First-principles data

With r²SCAN with HSE06 band edges, we obtain for the As_F defect in BaZnAsF [P4/nmm, #129] (in the growth environment that most promotes this defect) a ΔE_f(q = +2) with the Fermi energy at the VBM of 3.00 eV, a ΔE_f(q = +1) with the Fermi energy at the VBM of 2.99 eV, a ΔE_f(q = 0) with the Fermi energy at the VBM of 3.20 eV and a ΔE_f(q = -1) with the Fermi energy at the VBM of 5.00 eV.

With r²SCAN with HSE06 band edges, we obtain for Al on Ge's site in Ge3N4 [P31c] (site 6c at 0.09 0.83 0.3, in equilibrium with the phases into which the crystal would decompose) a ΔE_f(q = 0) with the Fermi energy at the VBM of 1.53 eV and a ΔE_f(q = -1) with the Fermi energy at the VBM of 2.45 eV.

With r²SCAN with HSE06 band edges, we obtain for the Sn_In defect in InGaO₃ [R3̄, #148] (in the growth environment that most promotes this defect) a ΔE_f(q = +1) with the Fermi energy at the VBM of -3.10 eV and a ΔE_f(q = 0) with the Fermi energy at the VBM of 0.30 eV.

With r²SCAN with HSE06 band edges, we obtain for the V_F defect in BaZn(BO₃)F [P6̄, #174] (in the growth environment that most promotes this defect) a ΔE_f(q = +1) with the Fermi energy at the VBM of -2.92 eV, a ΔE_f(q = 0) with the Fermi energy at the VBM of 1.40 eV and a ΔE_f(q = -1) with the Fermi energy at the VBM of 4.99 eV.

Calculations on interstitial Ga in In3GaO6 [R-3] (in the growth that favours it most) with r²SCAN with HSE06 band edges (remark: further charges may be stable) yield a ΔE_f(q = +3) with the Fermi energy at the VBM of -5.31 eV, a ΔE_f(q = +2) with the Fermi energy at the VBM of -2.53 eV and a ΔE_f(q = 0) with the Fermi energy at the VBM of 3.35 eV.

With r²SCAN with HSE06 band edges, we obtain for the Er_Hg defect in Cu₂HgSnSeS₃ [Cm, #8] (in the growth environment that most promotes this defect) a ΔE_f(q = +1) with the Fermi energy at the VBM of 0.66 eV and a ΔE_f(q = 0) with the Fermi energy at the VBM of 1.27 eV.

Calculations on P vacancy in Sb4(P2Se6)3 [P21/c] (site 4e at 0.25 0.65 0.69, in the growth that favours it most) with r²SCAN+rVV10 with HSE06 band edges yield a ΔE_f(q = +1) with the Fermi energy at the VBM of 0.07 eV, a ΔE_f(q = 0) with the Fermi energy at the VBM of 1.37 eV and a ΔE_f(q = -1) with the Fermi energy at the VBM of 2.23 eV.

With r²SCAN with HSE06 band edges, we obtain for the Liᵢ defect in scrutinyite (lead(IV) oxide) (in equilibrium with the host's decomposition products) (remark: further charges may be stable; Its formation energy is below zero at every Fermi level, so either the crystal takes up this defect in bulk, or a competing phase that would limit it isn't listed) a ΔE_f(q = +1) with the Fermi energy at the VBM of -1.86 eV.